DFT results

Q: What does MACE-MPA-0 (machine-learned potential) give for CaMg4Y [F-43m]?
A: The unit cell volume is 650.3 Å³, the number of atoms in the cell is 24 and the volume per atom is 27.10 Å³.

Task: estimate the r²SCAN+rVV10 result for CeTe₂I₂ [C2/m, #12].
Answer: conventional cell volume (20 atoms) 804.0 Å³

Task: estimate the GFN1-xTB (tight binding) result for Sn₆Ge₃Si [R3m, #160].
Answer: volume of the unit cell (hexagonal axes, 30 atoms) 884.3 Å³

Q: What does r2SCAN give for Ni₂AgCu₅ [I4/mmm, #139]?
A: The unit cell volume is 190.1 Å³ and the number of atoms in the cell is 16.

Task: estimate the HSE06 result for V₂W₅Nb [I4/mmm, #139].
Answer: unit-cell volume 244.6 Å³ and number of formula units Z 2

Task: estimate the r2SCAN result for Al₃Cu₂RhSc₂Zr [Amm2, #38].
Answer: conventional cell volume (18 atoms) 302.6 Å³ and volume per atom 16.81 Å³

Q: What does rev-vdW-DF2 give for TaCdSe2 [P-6m2]?
A: The unit cell volume is 94.86 Å³ and the number of formula units Z is 1.

Task: estimate the rVV10 result for Zn₂SSe [P4̄m2, #115].
Answer: unit cell volume 88.28 Å³, number of atoms in the cell 4 and volume per atom 22.07 Å³